With SevenNet-l3i5 (machine-learned potential), we obtain for monoclinic FeCoGe₂ [P2₁, #4] a unit cell volume of 100.9 Å³ and a number of formula units Z of 2. With DFT (PBE), we obtain for NaIrS2 [P-3m1] a unit cell volume of 73.56 Å³ and a number of formula units Z of 1. Calculations on cubic zinc tungstate (ZnWO₄) [F-43m, #216] with MACE-MPA-0+D3(BJ) (machine-learned potential) yield a unit cell volume of 647.6 Å³ and a number of formula units Z of 4. Calculations on monoclinic Sc₂SiSe [C2/m, #12] with r2SCAN meta-GGA yield a unit cell volume of 165.1 Å³, a number of formula units Z of 2 and a volume per atom of 20.64 Å³. Calculations on Pt2Mo-type VNi₂ with MACE-MPA-0 (machine-learned potential) yield a unit cell volume of 69.40 Å³ and a number of atoms in the cell of 6. With r2SCAN+D4, we obtain for monoclinic yttrium carbodiimide (Y₂(CN₂)₃) [C2/m, #12] a unit cell volume of 277.9 Å³, a number of atoms in the cell of 22 and a volume per atom of 12.63 Å³. With r2SCAN meta-GGA, we obtain for Y2Hf2GeSi [P4mm] a unit cell volume of 135.7 Å³ and a number of formula units Z of 1. Calculations on cubic Pt₇Cu [Fm-3m, #225] with GFN1-xTB (tight binding) yield a unit cell volume of 538.7 Å³ and a number of atoms in the cell of 32. Calculations on monoclinic CdSiN₂ [Cm, #8] with MACE-MPA-0 (machine-learned potential) yield a unit cell volume (8 atoms) of 100.8 Å³ and a volume per atom of 12.60 Å³. Calculations on YPt2Zn [P4/mmm] with HISS yield a unit cell volume of 69.68 Å³ and a number of atoms in the cell of 4. With r2SCAN+rVV10, we obtain for rhombohedral Mg₃Cd₄SnTe₈ [R3m, #160] a unit cell volume (hexagonal axes) of 1684 Å³ and a number of atoms in the cell of 48. Calculations on monoclinic MgV₄O₆ [C2/m, #12] with r2SCAN+rVV10 yield a unit cell volume (22 atoms) of 217.8 Å³. Calculations on orthorhombic Ti₂Zn₂Sn [Cmmm, #65] with vdW-DF3-opt1 yield a unit cell volume of 161.0 Å³ and a number of atoms in the cell of 10. With DFT (PBEsol), we obtain for LiLa2OsO6 [P21/c] a unit cell volume of 245.3 Å³ and a number of formula units Z of 2. Calculations on B2 MnZn with OFR2 yield a unit cell volume (Z = 1) of 27.66 Å³ and a volume per atom of 13.83 Å³. With r2SCAN+D4, we obtain for rhombohedral MgCd₃Zn₃Se₇ [R3m, #160] a unit cell volume (hexagonal axes, Z = 3) of 1070 Å³. With r2SCAN+rVV10, we obtain for monoclinic Sr₅CaSb₄ [C2/m, #12] a unit cell volume of 756.2 Å³, a number of formula units Z of 2 and a volume per atom of 37.81 Å³. With r2SCAN+D4, we obtain for L12 YPd₃ a unit cell volume (4 atoms) of 68.08 Å³. With HSE06 hybrid DFT, we obtain for MgCdS2 [Pmc21] a unit cell volume (8 atoms) of 192.4 Å³. Calculations on monoclinic B₂Al₄PAs₅ [Cm, #8] with MACE-MPA-0 (machine-learned potential) yield a unit cell volume of 472.2 Å³ and a number of atoms in the cell of 24. With r2SCAN meta-GGA, we obtain for triclinic Li₃Cu₃V₂O₈ [P1, #1] a unit cell volume of 175.2 Å³, a number of formula units Z of 1 and a volume per atom of 10.95 Å³. With PBE+D3, we obtain for monoclinic Sb₄SeS₅ [Cm, #8] a unit cell volume (20 atoms) of 507.9 Å³. With DFT (PBE), we obtain for orthorhombic SnGeSe₄ [Cmmm, #65] a unit cell volume of 320.8 Å³ and a number of formula units Z of 2. Calculations on tetragonal VCo₄Ga₅ [P4/mmm, #123] with r2SCAN meta-GGA yield a unit cell volume of 122.3 Å³ and a number of formula units Z of 1. With HSE06 hybrid DFT, we obtain for orthorhombic copper(II) tantalate (CuTa₂O₆) [Imm2, #44] a unit cell volume of 217.4 Å³ and a number of formula units Z of 2. Calculations on monoclinic LiLu₂TaO₆ [P2₁/c, #14] with r2SCAN meta-GGA yield a unit cell volume of 232.1 Å³ and a number of formula units Z of 2. Calculations on tetragonal MgAl [P4/mmm, #123] with DFT (PBEsol) yield a unit cell volume (Z = 1) of 37.81 Å³. With DFT (PBEsol), we obtain for Ba3Sr [P63/mmc] a unit cell volume (8 atoms) of 456.6 Å³. With r2SCAN meta-GGA, we obtain for trigonal Pd₅C₃Bi [P-3, #147] a unit cell volume of 1035 Å³ and a number of formula units Z of 8. Calculations on L12 NbRu₃ with MACE-MPA-0 (machine-learned potential) yield a unit cell volume of 60.28 Å³ and a number of formula units Z of 1. Calculations on trigonal LiHf₂N₃ [P-3m1, #164] with BEEF-vdW yield a unit cell volume (Z = 1) of 69.75 Å³. Calculations on Sr2La2CuMnO8 [Pmmm] with r2SCAN+U yield a unit cell volume (Z = 1) of 185.2 Å³.